DFT results

HfTiZnN in Cmcm by SOGGA11 -> unit cell volume (Z = 4) 228.5 Å³
monoclinic C6HBr2N3O6 in No. 5 by r2SCAN+D3(BJ) -> unit cell volume (Z = 2) 501.9 Å³, volume per atom 13.94 Å³
HfCo2Al5 in I4/mmm by r²SCAN -> unit cell volume 226.2 Å³, number of atoms in the cell 16
NbO in Pm-3m by PBEsol -> conventional cell volume 73.62 Å³, number of formula units Z 3
rhombohedral Pt3Te2 (platinum telluride) in No. 155 by WC -> unit cell volume (hexagonal axes) 317.1 Å³, number of atoms in the cell 15, volume per atom 21.14 Å³
Rb2Hg3Te4 in P42/mcm by r2SCAN+rVV10 -> unit cell volume 641.2 Å³, number of formula units Z 2
rhombohedral Ti3N2 (titanium nitride) in No. 167 by HSE12 -> unit cell volume (hexagonal axes) 326.3 Å³, number of atoms in the cell 30, volume per atom 10.88 Å³
orthorhombic Zn3CdTe4 (zinc cadmium telluride) in No. 38 by Stillinger-Weber (force field) -> unit-cell volume 521.0 Å³, number of formula units Z 2, volume per atom 32.56 Å³
tetragonal Ga5PSb4 in No. 82 by vdW-DF-cx -> cell volume V 548.7 Å³, number of formula units Z 2
tetragonal Hf2Cd intermetallic in No. 139 by PBEsol -> volume of the conventional unit cell (6 atoms) 125.5 Å³
trigonal Ag2BaGeS4 in No. 152 by r²SCAN -> unit cell volume (24 atoms) 590.2 Å³
LuSnSbO6 in P312 by r²SCAN -> unit-cell volume 114.4 Å³, number of formula units Z 1
tetragonal sodium oxide in No. 136 by r²SCAN -> unit cell volume 97.70 Å³, number of atoms in the cell 6, volume per atom 16.28 Å³
AgZnInSe3 in Cm by r²SCAN -> conventional cell volume (Z = 2) 314.1 Å³, volume per atom 26.18 Å³
tetragonal LiBaNbO4 (lithium barium niobium oxide) in No. 82 by r²SCAN -> cell volume V 231.3 Å³, number of formula units Z 2
Fe2Si in P-3m1 by LDA -> cell volume 60.63 Å³, number of atoms in the cell 6
tetragonal Cs2KLiCl4 (cesium potassium lithium chloride) in No. 99 by PBEsol -> volume of the unit cell 275.4 Å³, number of atoms in the cell 8
monoclinic CaSn2Ge2 (calcium tin germanide) in No. 12 by PET-MAD-S 1.6 (machine-learned potential) (remark: doubtful: it relaxed to a cell whose proportions differ from the given one's by over 8%) -> unit cell volume (Z = 2) 264.1 Å³
TiWO5 in Cm by PBEsol -> volume of the conventional unit cell 182.9 Å³, number of atoms in the cell 14
tetragonal AgO4SbZn in No. 82 by MACE-MPA-0 (machine-learned potential) -> unit-cell volume (Z = 2) 245.9 Å³
tetragonal manganese nickel nitride in No. 115 by HSE06 -> unit cell volume 62.85 Å³, number of atoms in the cell 5
monoclinic O2Te4V3 in No. 12 by r2SCAN+rVV10 -> cell volume V 425.7 Å³, number of atoms in the cell 18, volume per atom 23.65 Å³
Al4B4N4SbAs3 in P-6m2 by PBE+D3(BJ) -> unit cell volume (Z = 1) 252.3 Å³
orthorhombic Zr3TaNi2 intermetallic in No. 42 by r²SCAN -> unit cell volume (Z = 4) 418.5 Å³